Crystal & Symmetry & Case & Method & Total energy per atom referenced to zero strain [meV/atom] & Uniaxial stress (tension positive) [GPa] \\
\hline
Pb4 S4 Sn1 Te1 & I4mm, #107 & ε_[100] = -0.5%, uniaxial & PET-OMAD-S (machine-learned potential) & 0.090 & -0.207 \\